First-principles data

Q: What does DFT-PBEsol give for Ta₇Ga in Im3̄m, no. 229?
A: The electron-phonon-coupling-weighted log-average phonon energy is 11.7 meV, the London magnetic penetration depth of the defect-free crystal is 49 nm, the coherence length ξ of the defect-free superconductor is 62 nm, the relative width of the superconducting gap distribution on the Fermi surface is 23 % and the electron–phonon coupling constant times mean square phonon energy is 153 meV².

Q: What does DFT-PBEsol give for NiAs-type cobalt monoantimonide in P6₃/mmc, no. 194?
A: The electron-phonon-coupling-weighted log-average phonon energy is 16.2 meV and the electron–phonon coupling constant times mean square phonon energy is 96 meV².

Q: What does DFT-PBEsol give for ScWC₂ in P6₃/mmc, no. 194?
A: The electron-phonon-coupling-weighted log-average phonon energy is 17.9 meV, the London magnetic penetration depth of the defect-free crystal is 80 nm, the coherence length ξ of the defect-free superconductor is 3 nm, the relative width of the superconducting gap distribution on the Fermi surface is 27 % and the electron–phonon coupling constant times mean square phonon energy is 2568 meV².

Task: estimate the DFT (r2SCAN) result for LiPtTe in F-43m.
Answer: electron-phonon-coupling-weighted log-average phonon energy 9.5 meV, clean-limit London penetration depth (r2SCAN) 44 nm, ξ_clean (r²SCAN) 294 nm, r2SCAN superconducting gap anisotropy on the Fermi surface 24 % and electron–phonon coupling constant times mean square phonon energy in r2SCAN 153 meV²

Task: estimate the DFT-PBEsol result for YTh2 in I4/mmm.
Answer: electron-phonon-coupling-weighted log-average phonon energy 9.1 meV, London magnetic penetration depth of the defect-free crystal 57 nm, coherence length ξ of the defect-free superconductor 207 nm, relative width of the superconducting gap distribution on the Fermi surface 29 % and electron–phonon coupling constant times mean square phonon energy 67 meV²

Q: What does DFT-PBEsol give for NaRa₇Pt in I4mm, no. 107?
A: The electron-phonon-coupling-weighted log-average phonon energy is 3.8 meV and the electron–phonon coupling constant times mean square phonon energy is 7 meV².

Task: estimate the DFT-PBEsol result for Rb₂Au₃Te₃ in P6̄2m, no. 189.
Answer: electron-phonon-coupling-weighted log-average phonon energy 6.0 meV and electron–phonon coupling constant times mean square phonon energy 30 meV²

Task: estimate the DFT-PBEsol result for Nb₂Si in I4/mcm, no. 140.
Answer: electron-phonon-coupling-weighted log-average phonon energy 18.5 meV, London magnetic penetration depth of the defect-free crystal 69 nm, coherence length ξ of the defect-free superconductor 2081 nm and electron–phonon coupling constant times mean square phonon energy 177 meV²

Q: What does DFT-PBEsol give for Ca₂PaSi₆ in P3̄m1, no. 164?
A: The electron-phonon-coupling-weighted log-average phonon energy is 17.9 meV and the electron–phonon coupling constant times mean square phonon energy is 224 meV².

Q: What does DFT-PBEsol give for NaSrAu4 in Imm2?
A: The electron-phonon-coupling-weighted log-average phonon energy is 6.6 meV and the electron–phonon coupling constant times mean square phonon energy is 24 meV².

Task: estimate the DFT-PBEsol result for LaRhP in I4₁md, no. 109.
Answer: electron-phonon-coupling-weighted log-average phonon energy 14.2 meV, London magnetic penetration depth of the defect-free crystal 80 nm, coherence length ξ of the defect-free superconductor 109 nm, relative width of the superconducting gap distribution on the Fermi surface 29 % and electron–phonon coupling constant times mean square phonon energy 215 meV²

Task: estimate the DFT-PBEsol result for BaSrPt in R3m, no. 160.
Answer: electron-phonon-coupling-weighted log-average phonon energy 6.2 meV and electron–phonon coupling constant times mean square phonon energy 9 meV²